* CaHgCdF6 (space group P42nm): r2SCAN meta-GGA mean atomic volume 15.9 Å3/atom